compound	symmetry	theory	result
MnTl2I5	P1, no. 1	r2SCAN+U+rVV10	cell volume 621.4 Å³; number of atoms in the cell 16
AlAg2Co3	C2/m, no. 12	BEEF-vdW	cell volume (Z = 2) 169.5 Å³; volume per atom 14.13 Å³
ZnGa3Ca2	Cm, no. 8	r2SCAN+D3(BJ)	cell volume 243.6 Å³; number of atoms in the cell 12
NZP-type CsZr2P3O12	-	r2SCAN+rVV10	cell volume (hexagonal axes) 1599 Å³; number of formula units Z 6; volume per atom 14.81 Å³
SnGeSe2	Cm	SevenNet-0 (machine-learned potential)	cell volume 213.5 Å³; number of formula units Z 2
Pt4IrRh2Ni2Co	P4mm, no. 99	DFT-PBEsol	cell volume (Z = 1) 133.3 Å³; volume per atom 13.33 Å³
half-Heusler SnRhTa	-	DFT-r2SCAN	cell volume (Z = 4) 233.9 Å³
Al2InScO6	P-3m1, no. 164	DFT-PBEsol	cell volume (10 atoms) 106.0 Å³
HgSb2	I4122	DFT-r2SCAN	cell volume 390.8 Å³; number of atoms in the cell 12
GaTiMg2	P4/mmm, no. 123	DFT-HSE06	cell volume (Z = 1) 71.19 Å³
NaCl-type BaPo	-	r2SCAN+rVV10	cell volume 365.2 Å³; number of formula units Z 4
Fr2AsOCl5	I4mm, no. 107	PET-MAD-S 1.6 (machine-learned potential)	cell volume 522.5 Å³; number of formula units Z 2; volume per atom 29.03 Å³
C5H10N2O7P2	P-1, no. 2	r2SCAN+rVV10	cell volume (52 atoms) 462.3 Å³
GaFe8	I4/mmm, no. 139	DFT-PBEsol	cell volume (18 atoms) 199.0 Å³
PtSr4	P2/m, no. 10	PET-OMat-S (machine-learned potential)	cell volume 230.9 Å³; number of formula units Z 1
Ta2WOs	P42/mmc	DFT-PBE	cell volume (8 atoms) 133.8 Å³
AlV5C2	Immm, no. 71	DFT-r2SCAN	cell volume 182.9 Å³; number of atoms in the cell 16
MoSTe	Cm	PBE+D3(BJ)	cell volume 253.1 Å³; number of atoms in the cell 12
Zn2Cd2Se3Te	Cm, no. 8	Stillinger-Weber (force field)	cell volume 424.5 Å³; number of formula units Z 2; volume per atom 26.53 Å³
Sr5O4	P4/nmm, no. 129	r2SCAN+rVV10	cell volume 359.5 Å³; number of atoms in the cell 18; volume per atom 19.97 Å³
WTiN	P31m, no. 157	DFT-PBE	cell volume 110.0 Å³; number of atoms in the cell 9
Hf3N4	C2/m	DFT (LDA)	cell volume 177.2 Å³; number of formula units Z 2
rhombohedral AsI3	R-3	r2SCAN+D4	cell volume (hexagonal axes, 24 atoms) 964.8 Å³; volume per atom 40.20 Å³
kesterite-type MnCu2GeS4	-	DFT-HSE06	cell volume (Z = 2) 312.0 Å³